DFT results

r2SCAN shifted to the HSE06 gap run on K6PaO6 [R-3] finished: calculated absorption onset energy minus bandgap = 0.04 eV, direct absorption onset at α = 10 μm⁻¹ = 1.08 eV, ideal solar cell efficiency η (thickness L = 0.5 μm, direct absorption) = 14.3 %
r²SCAN run on Ag2TaSbO6 [Fm-3m] finished: minimum Sb–O interatomic distance = 1.96 Å, minimum Ta–O interatomic distance = 1.97 Å, minimum Ag–O interatomic distance = 2.78 Å
r²SCAN run on hexagonal NbIrCo [P63/mmc, hexagonal], external pressure of 12 GPa finished: lattice constant a = 4.179 Å, c = 5.270 Å, crystal density = 14.33 g cm⁻³, average nearest-neighbor distance ⟨d_NN⟩ = 2.487 Å, shortest Co–neighbor distance in the first coordination shell = 2.413 Å, maximum first-shell Co–neighbour separation r_max = 2.749 Å
r2SCAN+U run on rhombohedral Mn2InTaO6 [R3, rhombohedral], 600 K finished: cubic anharmonic force as a percentage of the harmonic force at classical thermal displacements = 23, percent of heat-carrying phonon scattering due to four-phonon processes = 14, tunnelling contribution as a percentage of thermal conductivity = 24
r2SCAN with HSE06 band edges run on rhombohedral BaSb2B2O7 [R32, rhombohedral], beryllium-for-boron substitution (Be_B) (remark: further charges may be stable) finished: ZPL energy for electron capture by the 0 charge state = 2.81 eV, lattice reorganization energy λ (e⁻ capture, initial q = 0) = 1.00 eV, average phonon energy for electron capture in charge state 0 = 81 meV, lower bound to the Huang-Rhys S factor for electron capture at a centre in charge state 0 = 12.3, classical nonradiative multiphonon (NMP) barrier for electron capture in charge state 0 = 0.82 eV, luminescence band maximum for radiative capture of an electron by the defect with charge 0 = 1.81 eV
PET-OMAD-S (machine-learned potential) run on orthorhombic TaW [Pmm2, orthorhombic] finished: formation energy from the elements = 0.0 eV/atom
r²SCAN run on monoclinic NbP3O9 [Cc, monoclinic] finished: net spin moment = 0.2 Bohr magnetons per atom
r²SCAN run on tetragonal Cs2PdZnBr6 [I4/mmm, tetragonal] finished: cell volume per atom = 33 Å^3/atom
LDA run on MgSnPAs [I212121], on the lattice of CdSnPAs finished: calculated electronic band gap = 0.6 eV
r²SCAN run on KGaH3BP2O10 [C2/c] (remark: has imaginary modes) finished: high-frequency dielectric constant = 2.59, refractive index (RI) = 1.61, linear birefringence = 0.042, normal-incidence reflectance below the band gap = 0.055, α_e = 15.3 Å³ per formula unit, highest polar longitudinal optical phonon frequency = 3634 cm-1
r²SCAN run on BaIn5 [Cmmm] finished: Ba-5d N(E_F) per eV per Ba atom = 0.46, In-5s N(E_F) per eV per In atom = 0.069, In-5p N(E_F) per eV per In atom = 0.32
r²SCAN run on tetragonal LaNiAsH [P4/nmm, tetragonal] finished: bulk modulus B_0 = 86 GPa
r²SCAN run on cubic Ra2LuTaO6 [Fm-3m, cubic] finished: 5d orbital population per Lu atom (occupied states) = 1.3, Lu 5d-band center vs. VBM (occupied states) = -2.53 eV, 4f orbital population per Lu atom (occupied states) = 14, Lu 4f-band center vs. VBM (occupied states) = -1.62 eV, 5d orbital population per Ta atom (occupied states) = 2.4, Ta 5d-band center vs. VBM (occupied states) = -3.15 eV
GFN1-xTB (tight binding) run on monoclinic Ga3AlP2As2 [Cm, monoclinic] finished: cell volume per atom = 23 Å^3/atom
r²SCAN run on orthorhombic Mn2C [Pnnm, orthorhombic] finished: crystal density = 6.39 g cm⁻³, energy relative to competing phases = -14 meV/atom, E_coh = 4.77 eV/atom, D(E_F) = 0.45 per eV per atom
r2SCAN+rVV10 with HSE06 band edges run on lanthanum gallate (001) [Pnma]/gallium antimonide (110) [F-43m] heterostructure finished: valence band offset ΔE_v (positive if lower in GaSb) = -3.71 eV, conduction band offset ΔE_c (positive if lower in GaSb) = 1.18 eV
HSE06 run on orthorhombic HfCuGa2 [Cmcm, orthorhombic], external pressure of 8 GPa finished: calculated electronic band gap = 0.0 eV
r2SCAN+rVV10 run on triclinic C10H8CdClN3O2 [P-1, triclinic] finished: zz component of the Cd electric-field-gradient tensor in its principal axis system = 5.61 ×10²¹ V/m², EFG asymmetry parameter η at the Cd site = 0.65, zz component of the Cl electric-field-gradient tensor in its principal axis system = -7.15 ×10²¹ V/m², EFG asymmetry parameter η at the Cl site = 0.38, magnitude of e²qQ/h at the Cl site = 14.1 MHz, frequency of the uppermost Cl NQR line = 7.23 MHz
r²SCAN run on monoclinic La3Au2Ga4 [C2/m, monoclinic] finished: nearest-neighbour Ga–Ga distance = 2.63 Å, minimum Au–Ga interatomic distance = 2.67 Å, minimum La–Ga interatomic distance = 3.09 Å, minimum La–Au interatomic distance = 3.16 Å
rev-vdW-DF2 run on monoclinic Ge4SSe2Te [Pm, monoclinic], +4.5% [010]/[100] shear strain finished: hole eff. mass (directional harmonic avg.) = 0.302 mₑ, ΔE vs. the undeformed cell = 6.285 meV/atom, τ = 1.844 GPa
r²SCAN run on rhombohedral K2PuPd3H12 [R-3m, rhombohedral] finished: magnitude of e²qQ/h at the Pd site = 114 MHz, frequency of the uppermost Pd NQR line = 34.2 MHz
r2SCAN+U+rVV10 run on triclinic TlMnSn2Cl8 [P-1, triclinic] finished: magnetization = 0.15 T
r2SCAN+U run on AlTi2VO6 [P1] finished: mean net atomic charge of Al from Bader analysis = 2.59 e, mean net atomic charge of Ti from Bader analysis = 2.18 e, mean net atomic charge of V from Bader analysis = 1.62 e, mean net atomic charge of O from Bader analysis = -1.43 e
HSE06 run on triclinic Sr2ScWO6 [P-1, triclinic] finished: maximum absolute local magnetic moment on W (atomic-sphere integration) = 0.39 μ_B
HSE06 run on melt-quenched amorphous La20Al20O60, holes trapped by the film itself, site-averaged (remark: this method missed its lab check; a learned potential made the glass) finished: unrelaxed charge transition level from E_VBM, +1 → 0 in the +1 geometry = 2.68 eV, vertical trap depth below the conduction band edge for q = +1 → 0 = 2.59 eV
r²SCAN run on orthorhombic La4RhSi3 [Pmm2, orthorhombic] finished: minimum Rh–Si interatomic distance = 2.50 Å, nearest-neighbour Si–Si distance = 2.51 Å, minimum La–Rh interatomic distance = 3.11 Å, minimum La–Si interatomic distance = 3.12 Å
r2SCAN+rVV10 run on monoclinic AuSnGeTe3 [P21/m, monoclinic] finished: cell volume per atom = 28 Å^3/atom
HSE06 run on orthorhombic Y2TiIn2 [Immm, orthorhombic] (remark: doubtful: it includes the strain energy of another functional's geometry) finished: formation energy from the elements = -0.4 eV/atom
r²SCAN run on La2Pd4P3 [I-4m2] finished: bulk modulus B_0 = 127 GPa
r2SCAN+SOC run on trigonal CaZn2N2 [P-3m1, trigonal] finished: σ/τ (undoped, 600 K) = 8.2e-05 ×10¹⁸ per Ω m s, σ/τ (undoped, 900 K) = 0.0058 ×10¹⁸ per Ω m s
r²SCAN run on alpha-ZrSi [Pnma], dilute Ga solute (remark: it replaces Si) finished: dissolution enthalpy under solute-saturated conditions = -0.06 eV, misfit volume ΔV = 2.8 Å³ per solute atom
r2SCAN+SOC run on tetragonal SrTa2O6 [P4/mmm, tetragonal] finished: r2SCAN band gap with spin-orbit coupling = 2.61 eV; vs observed: SrTa2O6 (orthorhombic, Pnma): band gap 4.4 eV